Simulation summary

When 2H-TaS2 in P63/mmc is calculated with vdW-DF3-opt2, the conventional cell volume (Z = 2) is 113.6 Å³.
When YWF6 in No. 225 is calculated with PET-MAD-S 1.6 (machine-learned potential), the unit cell volume (32 atoms) is 602.0 Å³ and the volume per atom is 18.81 Å³.
When Nb3V3Al2 in No. 107 is calculated with HSE06, the conventional cell volume is 249.0 Å³, the number of formula units Z is 2 and the volume per atom is 15.56 Å³.
We ran r2SCAN on Co3GaAl3 in No. 166 and found that its unit cell volume (hexagonal axes, Z = 3) is 268.0 Å³.
We ran r²SCAN+U on Sr4Mn3O10 in No. 64 and found that its volume of the conventional unit cell is 856.1 Å³, its number of atoms in the cell is 68 and its volume per atom is 12.59 Å³.
We ran r2SCAN on inverse spinel MgGa2O4 in No. 74 and found that its cell volume (Z = 4) is 282.5 Å³ and its volume per atom is 10.09 Å³.
We ran PBEsol on KSnSe2S in P-1 and found that its unit cell volume (10 atoms) is 297.6 Å³ and its volume per atom is 29.76 Å³.
When Na2TiPoO6 in No. 148 is calculated with r2SCAN, the conventional cell volume (hexagonal axes, 30 atoms) is 353.7 Å³ and the volume per atom is 11.79 Å³.